First-principles data

alpha-aluminium fluoride [R-3c], Ge_Al | r2SCAN with HSE06 band edges (remark: further charges may be stable) | zero-phonon line for hole capture in charge state -1: 6.51 eV | Franck-Condon shift dFC for capture of a hole by a center of charge -1: 2.23 eV | average phonon energy for hole capture in charge state -1: 63 meV | lower limit of the Huang-Rhys parameter for hole capture at q = -1: 35.6 | classical barrier ΔEb for non-radiative hole capture in the -1 charge state: 2.06 eV | free-to-bound emission peak (radiative hole capture, initial q = -1): 4.28 eV
C4H2Cl2N4O2 [C2/c], Cl vacancy, site 8f at 0.16 0.24 0.36 | r2SCAN+rVV10 with HSE06 band edges (remark: further charges may be stable) | zero-phonon line for electron capture in charge state +1: 2.99 eV | lattice relaxation energy for electron capture by the +1 charge state: 1.46 eV | ⟨ħω⟩ (e⁻ capture, initial q = +1): 116 meV | classical CC-diagram barrier to nonradiative electron trapping by a defect of charge +1: 0.40 eV | luminescence peak if a centre of charge +1 captures an electron radiatively: 1.53 eV | emission bandwidth at room temperature for electron capture by a center of charge +1: 0.98 eV
B-tantala [C2/c], F_i | r2SCAN with HSE06 band edges | zero-phonon line for electron capture in charge state 0: 3.18 eV | lattice relaxation energy for electron capture by the 0 charge state: 1.40 eV | luminescence peak if a centre of charge 0 captures an electron radiatively: 1.78 eV | emission bandwidth at room temperature for electron capture by a center of charge 0: 0.74 eV
SrTaF7 [P2_1/m], V_F, Wyck. 2e, frac. coords [0.65, 0.25, 0.05] | r2SCAN with HSE06 band edges (remark: further charges may be stable) | zero-phonon line for hole capture in charge state 0: 6.43 eV | Franck-Condon shift dFC for capture of a hole by a center of charge 0: 1.68 eV | average phonon energy for hole capture in charge state 0: 61 meV | lower limit of the Huang-Rhys parameter for hole capture at q = 0: 27.5 | classical barrier ΔEb for non-radiative hole capture in the 0 charge state: 3.36 eV | free-to-bound emission peak (radiative hole capture, initial q = 0): 4.75 eV
Mg2Ti3O8 [P6_3mc], O_i | r2SCAN with HSE06 band edges (remark: further charges may be stable) | zero-phonon line for electron capture in charge state +1: 2.74 eV | lattice relaxation energy for electron capture by the +1 charge state: 1.43 eV | ⟨ħω⟩ (e⁻ capture, initial q = +1): 79 meV | luminescence peak if a centre of charge +1 captures an electron radiatively: 1.31 eV | emission bandwidth at room temperature for electron capture by a center of charge +1: 0.83 eV
3R-molybdenum sulfide selenide, H_i | r2SCAN+rVV10 with HSE06 band edges (remark: further charges may be stable) | zero-phonon line for hole capture in charge state 0: 0.95 eV | Franck-Condon shift dFC for capture of a hole by a center of charge 0: 0.08 eV | free-to-bound emission peak (radiative hole capture, initial q = 0): 0.87 eV | emission linewidth at room temperature for hole capture by the 0 charge state: 0.15 eV
ScInF4 [C2/c], O on F's site, site 8f at 0.21 0.46 0.69 | r2SCAN with HSE06 band edges | zero-phonon line for electron capture in charge state 0: 2.53 eV | lattice relaxation energy for electron capture by the 0 charge state: 1.30 eV | ⟨ħω⟩ (e⁻ capture, initial q = 0): 44 meV | lower bound on the electron–phonon coupling strength (Huang–Rhys S) for electron capture at defect charge 0: 29.9 | classical CC-diagram barrier to nonradiative electron trapping by a defect of charge 0: 0.29 eV | luminescence peak if a centre of charge 0 captures an electron radiatively: 1.23 eV
ordered Cd0.25Zn0.75Se [P-4m2], Se_i | r2SCAN+rVV10 with HSE06 band edges | zero-phonon line for electron capture in charge state +1: 1.88 eV | lattice relaxation energy for electron capture by the +1 charge state: 0.23 eV | ⟨ħω⟩ (e⁻ capture, initial q = +1): 26 meV | lower bound on the electron–phonon coupling strength (Huang–Rhys S) for electron capture at defect charge +1: 8.9 | classical CC-diagram barrier to nonradiative electron trapping by a defect of charge +1: 2.95 eV | luminescence peak if a centre of charge +1 captures an electron radiatively: 1.65 eV